DFT results

GaPtV6 in Pm-3 was studied in r2SCAN meta-GGA, where its plasma frequency equals 2.54 eV, its rms Fermi velocity equals 1.91 ×10⁵ m/s and its resistivity times mean free path equals 16.6 ×10⁻¹⁶ Ω m².